With r2SCAN, we obtain for a dilute Hf dopant in Mn6ZrGe6 (space group P6/mmm) (remark: it replaces Zr) an enthalpy of solution at saturation of 0.04 eV and a solute-induced volume change of -1.2 Å³ per solute atom. Calculations on CuTbSi (space group P63/mmc) with r2SCAN yield a Tb 5d PDOS per atom integrated over occupied states of 2.2, a mean energy of the filled terbium 5d states measured from the Fermi level of -2.76 eV, a Cu 3d PDOS per atom integrated over occupied states of 9.7, a mean energy of the filled copper 3d states measured from the Fermi level of -3.61 eV, a Si 3p PDOS per atom integrated over occupied states of 3.4 and a mean energy of the filled silicon 3p states measured from the Fermi level of -2.61 eV. Calculations on CuPt5Nb (space group P4/mmm) with r2SCAN yield a plasma energy ħω_p of 4.30 eV, a Fermi-surface rms average of vF of 3.49 ×10⁵ m/s, a ρ0λ product of 11.0 ×10⁻¹⁶ Ω m², a ħω_p,min of 3.67 eV, a ħω_p (max) of 4.59 eV and a resistivity–mean free path product along the best axis of 9.82 ×10⁻¹⁶ Ω m². Calculations on CuGeF6 (space group P-31c) with SevenNet-0 (machine-learned potential) yield a ΔHf of -2.0 eV atom⁻¹. Calculations on K3Sm2ErS6 (space group C2/m) with r2SCAN+rVV10 yield a conduction-band effective mass of 0.56 m_0. Calculations on TcLuHoH6 (space group F-43m) with r2SCAN yield an atomic volume of 10 Å3/atom. With r2SCAN+rVV10, we obtain for Cs2S3 (space group Cmc21) an average self-force constant of Cs of 33 N/m and an average self-force constant of S of 118 N/m. Calculations on holes in Sb2TeS2 (space group R3m) with r2SCAN + spin-orbit coupling (remark: The undoped crystal's own electrons and holes change the coefficient by 10 μV/K or more up to 10¹⁸ per cm³ at 600 K and up to 10¹⁹ at 900 K, and the second set's often at heavier doping and lower temperature too. Those values hang on the gap, and on giving electrons and holes the same relaxation time. r2SCAN usually makes a gap too narrow. HSE06 gives these bands a gap of 0.70 eV) yield a thermoelectric power at 600 K and a carrier density of 1e+18 cm⁻³ of 465 μV/K, a thermoelectric power at 600 K and a carrier density of 1e+19 cm⁻³ of 457 μV/K, a thermoelectric power at 600 K and a carrier density of 1e+20 cm⁻³ of 274 μV/K and a thermoelectric power at 600 K and a carrier density of 1e+21 cm⁻³ of 118 μV/K.